Simulation summary

[r2SCAN+rVV10] AgSi₂As₃(310) surface [Cmc2₁, No. 36]: surface energy = 0.7 J/m²
[BLYP+SOC] NaIrF6 [R-3]: net moment = 0.2 μB per atom
[r2SCAN+rVV10] HfTa₂Se₄S₂ [Pm, No. 6]: bulk modulus = 46 GPa
[HSE06] InSbS [C2/m]: computed band gap = 1.4 eV
[r2SCAN+rVV10 and r2SCAN] SnO [Pmn21]: elastic constant (C11) = 113 GPa, elastic constant (C12) = 2.5 GPa, elastic constant (C13) = 16.4 GPa, elastic constant (C22) = 33.7 GPa, elastic constant (C23) = 11.8 GPa, elastic constant (C33) = 17.7 GPa
[r2SCAN] La₃Ru₂Pd [P4/mmm, No. 123], 99Ru Mössbauer parameters: isomer shift against Ru metal (Ru) = -0.06 mm/s, quadrupole coupling (Ru) = 0.11 mm/s, field gradient Vzz (Ru) = 1.36 ×10²¹ V/m², field gradient's asymmetry (Ru) = 0.00
[r2SCAN+U] beta-MnTe₂O₅, at 300 K: lattice thermal conductivity (a) = 2.1 W/(m K), lattice thermal conductivity (b) = 1.7 W/(m K), lattice thermal conductivity (c) = 1.7 W/(m K)
[r2SCAN] AgAl₃As₂Se₂ [P4̄m2, No. 115]: r2SCAN gap without the coupling = 1.66 eV
[r2SCAN] Pd₂CrSe₄ [P4₁22, No. 91]: elastic constant (C11) = 115 GPa, elastic constant (C12) = 74.2 GPa, elastic constant (C13) = 76.4 GPa, elastic constant (C33) = 115 GPa, elastic constant (C44) = 22.3 GPa, elastic constant (C66) = 19.7 GPa
[r2SCAN with HSE06 band edges] weberite-type Y₃TaO₇ [C222₁, No. 20], F_O center, site 8c at 0.18 0.37 0.54, in the growth that favours it most: formation energy with Fermi level in mid gap = -0.70 eV
[r2SCAN with HSE06 band edges] Cu2ZnSnS4 [I-42m], Zn on Sn's site, in the growth that favours it most (remark: further charges may be stable): formation energy with Fermi level at valence band top (charge -2) = 2.62 eV
[r2SCAN] Ba₂SrZn [P4/mmm, No. 123]: elastic constant (C11) = 32.1 GPa, elastic constant (C12) = 5.3 GPa, elastic constant (C13) = 8.5 GPa, elastic constant (C33) = 22.5 GPa, elastic constant (C44) = 9.0 GPa, elastic constant (C66) = 8.2 GPa
[r2SCAN+rVV10 on a learned potential's paths] La₂SbTe [P4/mmm, No. 123], La interstitial migration, path: the easiest: migration barrier = 0.45 eV
[r2SCAN + SOC] ordered BeTe₀.₆Se₀.₄ [I4̄m2, No. 119], electrons as charge carriers: Seebeck coefficient at 300 K (doping 1e+18 per cm³) = -440 μV/K, Seebeck coefficient at 300 K (doping 1e+19 per cm³) = -247 μV/K, Seebeck coefficient at 300 K (doping 1e+20 per cm³) = -99 μV/K, Seebeck coefficient at 300 K (doping 1e+21 per cm³) = -30 μV/K
[r2SCAN] wurtzite ZnS [P63mc], Ta substituting for Zn, 1 in 18: substitution energy = 3.4 eV
[r2SCAN] NbCoRu [P6₃/mmc, No. 194]: mean Bader charge (Nb) = 1.26 e, mean Bader charge (Co) = -0.55 e, mean Bader charge (Ru) = -0.71 e
[r2SCAN] LaAlV₂O₈ [P3̄m1, No. 164]: volume = 14 Å³ per atom
[r2SCAN+rVV10] Ag2ZnSnTe2S2 [Fmm2], at 300 K: frequency below which heat is carried in 100 nm grains (50%) = 40 cm-1, frequency below which heat is carried in 100 nm grains (90%) = 91 cm-1
[HSE06] InGaZnO4 [P2/m], Ga on Zn's site next to a vacancy of In, an ordered alloy (remark: Ga_Zn–v_In can rearrange into a lower defect): net spin moment (charge -1) = 1 μB, net spin moment (charge -2) = 0 μB
[r2SCAN with HSE06 band edges] BeAs₂ [C2/c, No. 15], Ge_As center, site 8f at 0.24 0.31 0.25, in the growth that favours it most: formation energy with Fermi level in mid gap = 0.75 eV
[r2SCAN + SOC] CuVTe₂ [P2₁/m, No. 11]: orbital moments (spins along b, V) = -0.022 μB
[r2SCAN] TiNiGa [P6̄m2, No. 187]: quadrupole coupling size (Ni) = 20.9 MHz, highest NQR line (Ni) = 10.5 MHz, field gradient Vzz (Ga) = 11.9 ×10²¹ V/m², field gradient's asymmetry (Ga) = 0.00, quadrupole coupling size (Ga) = 49.3 MHz, highest NQR line (Ga) = 24.6 MHz
[r2SCAN+D3] a-S₃₁.₉Ge₂₉Te₂₄.₁Ga₈As₇ (remark: a learned potential made the glass): formation energy = -0.177 eV/atom
[r2SCAN+U] WSiO₅ [Cc, No. 9]: shear modulus = 51 GPa, Young's modulus = 113 GPa